Calculated properties

compound, symmetry, functional, result
tetragonal AuNbTi₂N, "P4/mmm, No. 123", r²SCAN, number of electrons in occupied 3d states per Ti atom 2.8; E_F-referenced center of mass of the occupied Ti 3d partial DOS -2.11 eV; number of electrons in occupied 4d states per Nb atom 4.1; E_F-referenced center of mass of the occupied Nb 4d partial DOS -2.59 eV; number of electrons in occupied 5d states per Au atom 9.5; E_F-referenced center of mass of the occupied Au 5d partial DOS -5.24 eV
hexagonal InPdTh, "P-62m, No. 189", r²SCAN, number of electrons in occupied 6d states per Th atom 2.7; E_F-referenced center of mass of the occupied Th 6d partial DOS -2.45 eV; number of electrons in occupied 5f states per Th atom 0.5; E_F-referenced center of mass of the occupied Th 5f partial DOS -1.79 eV; number of electrons in occupied 4d states per Pd atom 9.1; E_F-referenced center of mass of the occupied Pd 4d partial DOS -3.74 eV